Formula  Symmetry  Theory  Result
NbRbFr₂F₆  Fm-3m, No. 225  r2SCAN  conduction-band density-of-states effective mass 8.2 m_0; CB effective density of states at 300 K 5.9e+20 per cm³; gap to the next-higher conduction band in the same spin channel 0.42 eV; hole density-of-states effective mass 38 m_0; NV (300 K) 5.8e+21 per cm³; separation of the two highest valence bands in the VBM spin channel 0.00 eV
NpLaCs₂S₄  P-3m1, No. 164  r2SCAN+rVV10  conduction-band density-of-states effective mass 0.74 m_0; CB effective density of states at 300 K 1.6e+19 per cm³; gap to the next-higher conduction band in the same spin channel 0.31 eV; energy of the opposite-spin conduction band minimum above the CBM 0.15 eV; hole mass 1.8 m_0; hole density-of-states effective mass 1.5 m_0
PaSc₂K₂Se₆  C2/m, No. 12  r2SCAN+rVV10  conduction-band density-of-states effective mass 1.8 m_0; CB effective density of states at 300 K 5.9e+19 per cm³; gap to the next-higher conduction band in the same spin channel 0.07 eV; energy of the opposite-spin conduction band minimum above the CBM 0.08 eV; hole density-of-states effective mass 13 m_0; NV (300 K) 1.2e+21 per cm³
LaNaK₂F₆  P2₁/c, No. 14  r2SCAN  conduction-band density-of-states effective mass 0.58 m_0; CB effective density of states at 300 K 1.1e+19 per cm³; energy offset of the second conduction band from the first 0.20 eV; hole mass 16 m_0; hole density-of-states effective mass 18 m_0; NV (300 K) 1.9e+21 per cm³
CsH2PO4  P21/m  r2SCAN  conduction-band density-of-states effective mass 0.48 m_0; CB effective density of states at 300 K 8.2e+18 per cm³; energy offset of the second conduction band from the first 1.67 eV; hole mass 6.6 m_0; hole density-of-states effective mass 8.1 m_0; NV (300 K) 5.8e+20 per cm³
IrAuS₂  P2/c, No. 13  r2SCAN  conduction-band density-of-states effective mass 0.45 m_0; CB effective density of states at 300 K 7.6e+18 per cm³; energy offset of the second conduction band from the first 0.23 eV; hole mass 0.34 m_0; hole density-of-states effective mass 0.50 m_0; NV (300 K) 8.8e+18 per cm³
barium orthotellurate  R-3, No. 148  r2SCAN  conduction-band density-of-states effective mass 0.57 m_0; CB effective density of states at 300 K 1.1e+19 per cm³; energy offset of the second conduction band from the first 1.22 eV; hole mass 3.0 m_0; hole density-of-states effective mass 6.4 m_0; NV (300 K) 4.1e+20 per cm³
CsNaMg2Sb2  P4mm  r2SCAN+rVV10  conduction-band density-of-states effective mass 0.20 m_0; CB effective density of states at 300 K 2.2e+18 per cm³; energy offset of the second conduction band from the first 0.58 eV; hole mass 0.58 m_0; hole density-of-states effective mass 2.7 m_0; NV (300 K) 1.1e+20 per cm³